DFT results

We ran r2SCAN+rVV10 on the hexagonal TaB2(10-11)/wurtzite-derived Mg2PN3(100) interface and found that its d_min (film–substrate) is 2.33 Å and its interface dipole Δ is 1.67 eV.
When the face-centered cubic Al(111)/cubic GaSb(110) interface is calculated with r2SCAN+rVV10, the d_min (film–substrate) is 2.57 Å and the interface dipole Δ is -0.228 eV.